{"compound": "Mn2SrAs2(001)", "space_group": "I4/mmm", "system": "half a plane of Sr termination above As, from the bulk band edges", "method": "HSE06", "remark": "The ionisation energy lies outside the usual range, so it may be wrong", "surface ionization energy [eV]": 2.05}
{"compound": "InN", "method": "r2SCAN", "remark": "doubtful: the gap is so narrow that the bands may be crossed or inverted", "calculated smallest direct gap [eV]": 0.065, "measured": "band gap = 0.7 eV (wurtzite, 298 K, approximate)"}
{"compound": "Ba2GaSnP", "space_group": "P21/m", "method": "r2SCAN + spin-orbit coupling", "remark": "The undoped crystal's own electrons and holes change the coefficient by 10 μV/K or more up to 10¹⁹ per cm³ at 300 K, up to 10²⁰ at 600 K and up to 10²⁰ at 900 K, and the second set's often at heavier doping and lower temperature too. Those values hang on the gap, and on giving electrons and holes the same relaxation time. r2SCAN usually makes a gap too narrow. HSE06 gives these bands a gap of 0.25 eV", "undoped conductivity over relaxation time (best conducting, 300 K) [×10¹⁸ per Ω m s]": 2.9, "undoped conductivity over relaxation time (best conducting, 600 K) [×10¹⁸ per Ω m s]": 11, "undoped conductivity over relaxation time (best conducting, 900 K) [×10¹⁸ per Ω m s]": 20, "undoped conductivity over relaxation time (second, 300 K) [×10¹⁸ per Ω m s]": 0.78, "undoped conductivity over relaxation time (second, 600 K) [×10¹⁸ per Ω m s]": 2.6, "undoped conductivity over relaxation time (second, 900 K) [×10¹⁸ per Ω m s]": 4.5}
{"compound": "CoLiCl3", "space_group": "Cmc21", "system": "AFM, alternating (001) planes", "method": "rev-vdW-DF2", "largest spin moment on one atom [μB]": 2.418, "energy relative to the ferromagnetic start [meV per Co atom]": 0.72}
{"compound": "CaSeO3", "space_group": "P21", "method": "r2SCAN", "nearest neighbours (Se–O) [Å]": 1.68, "nearest neighbours (Ca–O) [Å]": 2.24}
{"compound": "Ge4F4IBr3", "space_group": "Cm", "method": "DD-RSH-CAM", "calculated band gap [eV]": 4.22}
{"compound": "normal spinel Al2MgO4", "system": "substitutional nitrogen impurity at the oxygen site (N_O)", "method": "HSE06", "transition level above valence band (+3/+2) [eV]": 0.92, "transition level below conduction band (+3/+2) [eV]": 6.25, "transition level above valence band (+2/+1) [eV]": 1.31, "transition level below conduction band (+2/+1) [eV]": 5.87, "transition level above valence band (+1/0) [eV]": 1.56, "transition level below conduction band (+1/0) [eV]": 5.62}
{"compound": "Al9Ni3Y2", "space_group": "Cmcm", "method": "r2SCAN", "plasma frequency [eV]": 2.11, "rms Fermi velocity [×10⁵ m/s]": 2.30, "resistivity times mean free path [×10⁻¹⁶ Ω m²]": 28.0, "lowest plasma frequency [eV]": 1.84, "highest plasma frequency [eV]": 2.48, "resistivity times mean free path along best axis [×10⁻¹⁶ Ω m²]": 21.2}
{"compound": "Ga2Ca3P4", "space_group": "C2/c", "method": "GW (G0W0@r2SCAN)", "calculated least direct gap [eV]": 2.12, "quasiparticle weight at valence top": 0.76, "quasiparticle weight at conduction bottom": 0.78, "calculated band gap with spin-orbit coupling [eV]": 2.01, "calculated least direct gap with spin-orbit coupling [eV]": 2.11}
{"compound": "PdNa2P2O7", "space_group": "C2/c", "system": "substitutional nitrogen impurity at the oxygen site (N_O), 4e site (0, 0.53, 0.25)", "method": "r2SCAN with HSE06 band edges", "remark": "further charges may be stable", "unpaired electrons (charge 0)": 1, "unpaired electrons (charge -1)": 0.00}
{"compound": "Rh2AgSe4", "space_group": "Fd-3m", "method": "r2SCAN", "states at the Fermi level [per eV per atom]": 0.74}
{"compound": "Sc2CoCu", "space_group": "Fm-3m", "method": "r2SCAN", "energy of formation [eV/atom]": -0.25}